{"formula": "Sb8S3", "sg": "P2_1/m, #11", "xc": "rev-vdW-DF2", "density [g/cm³]": 5.72, "states at Fermi level [per eV per atom]": 0.10}
{"formula": "SrCd2YTe4", "sg": "Imma", "case": "Imma order with 46% unlike pairs", "xc": "r2SCAN", "density [g/cm³]": 5.884, "mean distance to the nearest neighbour [Å]": 3.125, "lattice constant a [Å]": 8.810, "lattice constant b [Å]": 9.131, "lattice constant c [Å]": 12.79}